Calculated properties

crystal & symmetry & theory & result \\
\hline
Cs$_2$Mo$_3$Re$_3$Sb$_3$Se$_3$ & P$\bar{6}$, no. 174 & r²SCAN+rVV10 & V/N 27.2 Å³ per atom \\
BaIrSi$_2$ & R$\bar{3}$m, no. 166 & DFT-r2SCAN & width of the photon-energy range with hyperbolic dispersion 0.00 eV; absorptive part ε$_2$ of the interband dielectric function averaged from 800 to 2500 nm 27 \\